First-principles data

According to WC, Nb2TiVSe8 [C2/m, no. 12] (remark: another spin order may be lower) has a magnetic moment of 2.11 μB per formula unit.

According to r2SCAN+D4, thorium nitride fluoride [R-3m, no. 166] has a magnetic moment of 0.00 μB per formula unit.

According to DFT-PBEsol, C40 NbSi2 [P6222] has a magnetic moment of 0.00 μB per formula unit.

At the r2SCAN+rVV10 level, Bi4PtTe3 [R3m, no. 160] shows a magnetic moment of 0.00 μB per formula unit.

According to DFT-PBE, URu3B2 [P6/mmm, no. 191] has a magnetic moment of 1.35 μB per formula unit.

At the DFT-PBE level, Y2CoP3 [P6/mmm, no. 191] shows a magnetic moment of 0.00 μB per formula unit.

According to r2SCAN+rVV10, Sn5S6 [C2/m, no. 12] has a magnetic moment of 0.00 μB per formula unit.

According to r2SCAN+rVV10, Hg3S2F2 [I213, no. 199] has a magnetic moment of 0.00 μB per formula unit.

According to DFT (r2SCAN), VFeCoGe [F-43m, no. 216] has a magnetic moment of 2.0 μB per formula unit.

At the r2SCAN+rVV10 level, CsGaC9SbTe [Cm, no. 8] shows a magnetic moment of 0.00 μB per formula unit.

At the r2SCAN+rVV10 level, Tl2PaNpSe4 [P2/m, no. 10] shows a magnetic moment of 0.00 μB per formula unit.

At the B3LYP level, B19 TiPt shows a magnetic moment of 0.0 μB per formula unit.

At the r2SCAN+rVV10 level, Sc2HfC2Cl2 [R-3m, no. 166] shows a magnetic moment of 0.00 μB per formula unit.

According to r2SCAN+rVV10, silica [C2, no. 5] has a magnetic moment of 0.00 μB per formula unit.

At the r2SCAN+rVV10 level, La4SiO2 [Cmcm] (remark: the magnetic order is undecided) shows a magnetic moment of 0.82 μB per formula unit.

According to r2SCAN+U, copper cobaltite [I41/amd, no. 141] (remark: the magnetic order is undecided) has a magnetic moment of 0.00 μB per formula unit.